Simulation summary

* SrZn2, (10-11) film, about 14 Å thick, with Ca for the outermost Sr: DFT-PBEsol electronic DOS in a window of about ±0.2 eV centered on the Fermi energy 0.772 states/eV per atom
* Ga7Te10(01-12) with a Ti3Se4(10-10) overlayer: r2SCAN+rVV10 minimum interfacial distance 2.46 Å, potential step due to the interface dipole -0.91 eV
* Y2Rh5GeB2 in P4/mbm: DFT-r2SCAN 4p orbital population per Ge atom (occupied states) 2.8, normalized first moment of the occupied Ge 4p projected density of states about E_F -3.85 eV, 2p orbital population per B atom (occupied states) 2.4, normalized first moment of the occupied B 2p projected density of states about E_F -4.23 eV
* BiI3 in P-31m: HSE06 + spin-orbit coupling intrinsic carrier concentration at 900 K 7.6e+15 per cm³